First-principles data

calcium zirconium bismuth antimonide (Ca2Zr2BiSb) in P4mm, tetragonal
functional: r2SCAN+rVV10
shear modulus: 37.4 GPa
Young's modulus: 93.8 GPa
Poisson ratio: 0.25
density: 6.08 g/cm³
hydrostatic bulk modulus: 63.3 GPa
universal anisotropy index: 0.45

MgZnSn in F-43m
functional: r²SCAN
shear modulus: 30 GPa
Young's modulus: 78 GPa

Re3C2 in P63/mmc
functional: r²SCAN
shear modulus: 276 GPa
Young's modulus: 681 GPa

scandium nickel bismuth antimonide (Sc2Ni2BiSb) in Pm, monoclinic
functional: r²SCAN
shear modulus: 67.3 GPa
Young's modulus: 167 GPa
Poisson ratio: 0.24
density: 7.71 g/cm³
hydrostatic bulk modulus: 106 GPa
universal anisotropy index: 0.02

Fe2Nd2O3Se2 in I4/mmm, tetragonal
functional: r²SCAN
shear modulus: 47 GPa
Young's modulus: 120 GPa

barium copper oxide (Ba3Cu2O5) in Immm, orthorhombic
functional: r²SCAN
shear modulus: 46.5 GPa
Young's modulus: 120 GPa
Poisson ratio: 0.29
density: 6.33 g/cm³
hydrostatic bulk modulus: 97.1 GPa
universal anisotropy index: 0.11

zirconium nitride (Zr2N) in P-3m1, trigonal
functional: r²SCAN
shear modulus: 72 GPa
Young's modulus: 189 GPa

CrRhAl5 intermetallic in P4/mmm, tetragonal
functional: r²SCAN
shear modulus: 59.6 GPa
Young's modulus: 152 GPa
Poisson ratio: 0.27
density: 4.38 g/cm³
hydrostatic bulk modulus: 110 GPa
universal anisotropy index: 0.91

yttrium rhodium selenide (Y5RhSe4) in I4/mmm, tetragonal
functional: r²SCAN
shear modulus: 43.1 GPa
Young's modulus: 110 GPa
Poisson ratio: 0.27
density: 5.98 g/cm³
hydrostatic bulk modulus: 79.9 GPa
universal anisotropy index: 0.89

yttrium scandium iridium oxide (YScIrO6) in P-31c, trigonal
functional: r²SCAN
shear modulus: 67.6 GPa
Young's modulus: 177 GPa
Poisson ratio: 0.31
density: 6.12 g/cm³
hydrostatic bulk modulus: 148 GPa
universal anisotropy index: 0.52

copper cobalt telluride (CuCoTe4) in C2/m, monoclinic
functional: r²SCAN
shear modulus: 28.0 GPa
Young's modulus: 70.8 GPa
Poisson ratio: 0.26
density: 7.41 g/cm³
hydrostatic bulk modulus: 49.4 GPa
universal anisotropy index: 0.46

murdochite-type Ni6MnO8 in Fm-3m
functional: r2SCAN+U
shear modulus: 96 GPa
Young's modulus: 245 GPa

VZnSF5 in P-1, triclinic
functional: r2SCAN+U
shear modulus: 9.6 GPa
Young's modulus: 23.5 GPa
Poisson ratio: 0.22
density: 2.58 g/cm³
hydrostatic bulk modulus: 6.1 GPa
universal anisotropy index: 18

copper gallium aluminum oxide (CuGaAlO4) in P4_122, tetragonal
functional: r²SCAN
shear modulus: 88.0 GPa
Young's modulus: 231 GPa
Poisson ratio: 0.31
density: 5.45 g/cm³
hydrostatic bulk modulus: 204 GPa
universal anisotropy index: 0.94

rhodium tin boride (Rh6Sn4B) in P6_3/mmc, hexagonal
functional: r²SCAN
shear modulus: 76.7 GPa
Young's modulus: 199 GPa
Poisson ratio: 0.30
density: 9.76 g/cm³
hydrostatic bulk modulus: 163 GPa
universal anisotropy index: 0.18

NiAs-type rhodium monotelluride
functional: r2SCAN+rVV10
shear modulus: 40 GPa
Young's modulus: 111 GPa

Hf2Zr3In3 intermetallic in P6_3/mcm, hexagonal, spin-unpolarized
functional: r²SCAN
shear modulus: 49.8 GPa
Young's modulus: 129 GPa

SrPd2Zn intermetallic in R-3m, rhombohedral
functional: r²SCAN
shear modulus: 35.7 GPa
Young's modulus: 94.5 GPa
Poisson ratio: 0.32
density: 7.90 g/cm³
hydrostatic bulk modulus: 88.9 GPa
universal anisotropy index: 0.34

potassium sodium zinc oxide (KNaZnO2) in C2/c, monoclinic
functional: r²SCAN
shear modulus: 16.9 GPa
Young's modulus: 46.4 GPa
Poisson ratio: 0.37
density: 3.55 g/cm³
hydrostatic bulk modulus: 59.7 GPa
universal anisotropy index: 7.5

Ta2N in P-31m
functional: r²SCAN
shear modulus: 163 GPa
Young's modulus: 415 GPa
experiment: Ta2N (P63/mmc): Young's modulus 350 GPa (as-sputtered, less dense than annealed film, on sapphire, nanoindentation)

AgBSe2 in P-1
functional: r2SCAN+rVV10
shear modulus: 7.1 GPa
Young's modulus: 19.0 GPa
Poisson ratio: 0.34
density: 4.98 g/cm³
hydrostatic bulk modulus: 18.4 GPa
universal anisotropy index: 3.7

AgCuFe2Se4 in I-4
functional: r²SCAN
shear modulus: 17 GPa
Young's modulus: 46 GPa

LiGe2N3 in Cmc2_1, orthorhombic
functional: r²SCAN
shear modulus: 95 GPa
Young's modulus: 230 GPa

silver copper magnesium fluoride (AgCuMgF6) in P-31c, trigonal
functional: r²SCAN
shear modulus: 20.2 GPa
Young's modulus: 55.0 GPa
Poisson ratio: 0.36
density: 4.50 g/cm³
hydrostatic bulk modulus: 61.7 GPa
universal anisotropy index: 0.64